Computed values

Task: estimate the DFT-LDA result for orthorhombic NbMo [Imma].
Answer: cell volume 127.4 Å³ and number of atoms in the cell 8

Task: estimate the GGA-PBEsol result for tetragonal La2VAsO8 [I-4m2].
Answer: cell volume (Z = 2) 358.8 Å³

Q: What does BEEF-vdW give for tetragonal NbRhAuZn [I-4m2]?
A: The cell volume is 128.4 Å³ and the number of atoms in the cell is 8.

Task: estimate the r2SCAN meta-GGA result for Y2RhPd [P4/mmm].
Answer: cell volume 82.68 Å³ and number of formula units Z 1

Q: What does RPBE give for TiWSi [P-62m]?
A: The cell volume is 139.2 Å³ and the number of formula units Z is 3.

Task: estimate the r2SCAN+rVV10 result for ZrSiTe [I4/mmm].
Answer: cell volume 275.0 Å³ and number of atoms in the cell 12

Task: estimate the r2SCAN+rVV10 result for trigonal KNaThP2 [P-3m1].
Answer: cell volume 276.3 Å³ and number of atoms in the cell 10

Q: What does SevenNet-0 (machine-learned potential) give for rhombohedral InGa5As6 [R3]?
A: The cell volume (hexagonal axes, Z = 3) is 889.5 Å³.

Task: estimate the GGA-PBEsol result for rhombohedral ZnSiO3 [R-3c].
Answer: cell volume (hexagonal axes, 30 atoms) 318.1 Å³ and volume per atom 10.60 Å³

Task: estimate the r2SCAN meta-GGA result for tetragonal Ca5Ge3F [I4/mcm].
Answer: cell volume 865.1 Å³, number of atoms in the cell 36 and volume per atom 24.03 Å³

Q: What does HSE06 hybrid DFT give for Ra2HgWO6 [Fm-3m]?
A: The cell volume is 619.6 Å³ and the number of formula units Z is 4.

Q: What does r2SCAN meta-GGA give for orthorhombic Ba2U2O7 [Imma]?
A: The cell volume (Z = 4) is 761.6 Å³ and the volume per atom is 17.31 Å³.

Task: estimate the MACE-MPA-0+D3(BJ) (machine-learned potential) result for orthorhombic YNbN2O [Ima2].
Answer: cell volume 252.8 Å³, number of formula units Z 4 and volume per atom 12.64 Å³

Task: estimate the r2SCAN meta-GGA result for ZnSO4 [F-43m].
Answer: cell volume 472.6 Å³, number of atoms in the cell 24 and volume per atom 19.69 Å³

Q: What does r2SCAN meta-GGA give for monoclinic BaCCl [C2/m]?
A: The cell volume is 333.2 Å³ and the number of formula units Z is 4.

Task: estimate the GGA-PBEsol result for cubic Ru3Mo [Pm-3m].
Answer: cell volume (Z = 1) 55.27 Å³

Task: estimate the rev-vdW-DF2 result for tetragonal Ba2ZrTiO6 [P4/mmm].
Answer: cell volume 141.1 Å³ and number of formula units Z 1

Task: estimate the r2SCAN+rVV10 result for orthorhombic Sc3InS6 [Fdd2].
Answer: cell volume (Z = 8) 1716 Å³

Q: What does r2SCAN meta-GGA give for GdTiO3 [Pnma]?
A: The cell volume is 234.8 Å³, the number of atoms in the cell is 20 and the volume per atom is 11.74 Å³.

Q: What does PBE+D3(BJ) give for rhombohedral ReSSe [R3m]?
A: The cell volume (hexagonal axes, Z = 3) is 160.4 Å³ and the volume per atom is 17.82 Å³.

Task: estimate the SevenNet-0 (machine-learned potential) result for tetragonal Ag2IBr [P4/mmm].
Answer: cell volume 102.0 Å³ and number of formula units Z 1

Task: estimate the r2SCAN0 result for tetragonal TmAu2 [I4/mmm].
Answer: cell volume (Z = 2) 118.9 Å³

Task: estimate the r2SCAN+D3(BJ)-ATM result for tetragonal CsRb2TlCl4 [I4/mmm].
Answer: cell volume (16 atoms) 583.7 Å³

Task: estimate the GGA-PBEsol result for monoclinic Na2CaHfTe4 [P2/m].
Answer: cell volume 236.9 Å³, number of atoms in the cell 8 and volume per atom 29.61 Å³

Task: estimate the r2SCAN meta-GGA result for orthorhombic BiZn2O2(PO4) [Pnma].
Answer: cell volume 490.8 Å³ and number of atoms in the cell 40

Q: What does HSE06 hybrid DFT give for monoclinic Cs4IrO4 [C2/m]?
A: The cell volume (18 atoms) is 456.3 Å³.

Task: estimate the r2SCAN+rVV10 result for tetragonal LiSc(SO4)2 [P-4].
Answer: cell volume (Z = 1) 195.0 Å³ and volume per atom 16.25 Å³

Task: estimate the PBE+D3(BJ) result for monoclinic ZrTi2SnS8 [Pm].
Answer: cell volume 243.4 Å³ and number of formula units Z 1

Task: estimate the r2SCAN meta-GGA result for Tm3Ir3Ga8 [Immm].
Answer: cell volume (Z = 2) 490.8 Å³ and volume per atom 17.53 Å³

Task: estimate the r2SCAN meta-GGA result for Pd6BiSb [Pmma].
Answer: cell volume 267.8 Å³, number of atoms in the cell 16 and volume per atom 16.74 Å³

Q: What does GGA-PBE give for gamma-TeO2 [P2_12_12_1]?
A: The cell volume (Z = 4) is 201.8 Å³.

Q: What does r2SCAN meta-GGA give for Pt2Mo-type MoNi2 [Immm]?
A: The cell volume (Z = 2) is 72.09 Å³.